DFT results

1. CaMnO2 in No. 11: r²SCAN+U largest sphere-integrated spin magnetic moment 4.27 μB
2. TaZn2Al in No. 123: r2SCAN K_0 145 GPa
3. SrCaYRuO6 in No. 7: r²SCAN shifted to the HSE06 gap principal refractive index at 589 nm (axis close to the bc-plane normal) 2.32, principal index of refraction at λ = 589 nm with vibration direction 3° from c 2.35, refractive index along the b axis at 589 nm 2.36
4. ErCd3 in Cmcm: r2SCAN K_0 65 GPa
5. CsCl-type thallium bromide: BEEF-vdW transverse optical phonon frequency at the Γ point 24.1 1/cm [measured: zone-centre TO phonon = 43 cm⁻¹ (table mostly at 300 K)]
6. AuCu3-type TbTl3: r2SCAN interband ε_2 at 3 eV 10, interband ε_2 at 5 eV 6.3
7. Cs3ZnH5 in No. 140, native H interstitial: r²SCAN with HSE06 band edges (1+/1-) transition level above the valence band 2.35 eV, (1+/1-) transition level below the conduction band 1.36 eV
8. LaRhAg in No. 63: r2SCAN plasma frequency ω_p 3.43 eV, root-mean-square Fermi velocity 4.45 ×10⁵ m/s, resistivity–mean free path product (ρλ) 20.2 ×10⁻¹⁶ Ω m², smallest principal plasma frequency 2.69 eV, largest principal plasma frequency 4.24 eV, resistivity–mean free path product along the best axis 14.8 ×10⁻¹⁶ Ω m²
9. Ni6Zn2Al in No. 189: r2SCAN absorption cross section per unit volume of a small sphere in water from 400 to 700 nm 24 μm²/μm³, absorption cross section per unit volume of a small sphere in water from 700 to 1350 nm 4.9 μm²/μm³
10. La2AgAu in P21/m: r2SCAN ρλ product along the least favorable axis 31.7 ×10⁻¹⁶ Ω m²
11. Ba2GeSe4 in No. 11: r²SCAN+rVV10 ΔE_hull 0.0 meV atom⁻¹, cohesive energy per atom 4.36 eV atom⁻¹, calculated density 5.13 g cm⁻³
12. C2H8CdI2N4Se2 in P21/c, on the lattice of C2H8CdI2N4S2: SG4 electron band mass 0.71 m0
13. Ta4VMoC4 in No. 2: PBEsol D(E) averaged from about 0.4 eV below to about 0.4 eV above E_F 0.546 states/eV per atom
14. LiSr4Si4N8F in P4nc, at 300 K: r2SCAN median free path of the heat carriers 67 nm, median group velocity v_g of the heat carriers 3.8 km s⁻¹, median lifetime of heat-carrying phonons 13 ps
15. Sr2InGe in No. 11: r2SCAN Ge NQCC (absolute value) 7.20 MHz, position of the highest-frequency peak in the germanium NQR spectrum 1.12 MHz
16. Y3Ru4Si12 in No. 64: r2SCAN shortest Ru–Si distance 2.32 angstrom, shortest Y–Si distance 2.96 angstrom
17. NiCm2SnO6 in No. 14: r²SCAN+U unsigned on-site spin magnetic moment (Ni, w/ SOC) 1.71 μB, abs(m_s) on Cm (SOC) 6.20 μB
18. Ti4In5Al2 in P2/m: r2SCAN elastic stiffness C44 78.8 GPa, elastic stiffness C55 48.7 GPa, elastic stiffness C66 77.2 GPa, elastic stiffness C15 -12.2 GPa, elastic stiffness C25 0.2 GPa, elastic stiffness C35 6.3 GPa
19. C6H8MnO4S2 in P21212: r²SCAN+rVV10 elastic stiffness C44 12.1 GPa, elastic stiffness C55 14.4 GPa, elastic stiffness C66 16.9 GPa
20. C5H4I2OS2 in No. 15: HSE06+D3(BJ) computed electronic band gap 2.96 eV
21. MnPdGa2 in No. 123: WC (remark: not the ground state) magnetic moment per atom 0.52 μB per atom
22. ordered Sn0.375Ge0.25Si0.375 in No. 8: r²SCAN+rVV10 formation energy per atom 0.12 eV atom⁻¹
23. Hf2Zn2Sn in No. 65: r2SCAN N(E_F) 0.45 per eV per atom
24. sperrylite (platinum diarsenide), geometry: r2SCAN: DD-r²SCANH computed direct gap E_g^dir 1.27 eV